Calculated properties

Compound	Space group	System	Theory	Remark	Result
InSr2TeS5	Cmc2_1, No. 36	-	r2SCAN+rVV10	-	states at Fermi level with spin-orbit coupling 0.05 per eV per atom
Mo6PbS8	R-3, No. 148	-	DFT-r2SCAN	-	field gradient Vzz (Pb) -27.0 ×10²¹ V/m²; field gradient's asymmetry (Pb) 0.00; field gradient Vzz (Mo) -2.62 ×10²¹ V/m²; field gradient's asymmetry (Mo) 0.83; quadrupole coupling size (Mo) 1.40 MHz; highest NQR line (Mo) 0.379 MHz
TaTi8AlCa10Si10O50	P-1, No. 2	-	DFT-r2SCAN	-	nearest neighbours (Si–O) 1.62 Å; nearest neighbours (Al–O) 1.82 Å; nearest neighbours (Ti–O) 1.83 Å; nearest neighbours (Ta–O) 1.90 Å; nearest neighbours (Ca–O) 2.25 Å
Sn3PbCs4Cl12	Im-3m, No. 229	-	r2SCAN+rVV10	-	distance to the next valence band 2.00 eV
Zr4LuLa3O14	R-3m, No. 166	-	DFT-r2SCAN	-	r2SCAN gap without the coupling 4.09 eV
Pu2EuH8	Immm, No. 71	-	DFT-r2SCAN	-	magnetisation 1.71 T; spin polarisation at Fermi level 100 %
Ba4MgC4N8F2	P2_1/c, No. 14	holes	HSE06 + spin-orbit coupling	-	Seebeck coefficient at 900 K (doping 1e+18 per cm³) 741 μV/K; Seebeck coefficient at 900 K (doping 1e+19 per cm³) 543 μV/K; Seebeck coefficient at 900 K (doping 1e+20 per cm³) 345 μV/K; Seebeck coefficient at 900 K (doping 1e+21 per cm³) 149 μV/K
Ti2ZrO	Imma, No. 74	-	DFT (LDA)	doubtful: the cells may differ in a second way, such as a distortion that only some of them made, so their differences needn't come from the stated change	density of states within about 0.4 eV of the Fermi level 0.595 states/eV per atom; highest zone-centre vibration of the computed cell 599.0 cm⁻¹
In9Ir2Sr	P6/mmm, No. 191	-	DFT-r2SCAN	-	elastic constant (C11) 124 GPa; elastic constant (C12) 72.9 GPa; elastic constant (C13) 36.7 GPa; elastic constant (C33) 94.4 GPa; elastic constant (C44) 33.9 GPa
Bi3La2Ca4O2	I4/mmm, No. 139	-	r2SCAN+rVV10	-	width of hyperbolic range 0.46 eV; mean interband ε2 from 800 to 2500 nm 0.93
OsNa3N2	P2_1/c, No. 14	-	DFT-r2SCAN	-	volume 16.9 Å³/atom
SnCsSbI6	P312, No. 149	-	r2SCAN+rVV10	-	computed least direct gap 2.25 eV; computed band gap with spin-orbit coupling 1.96 eV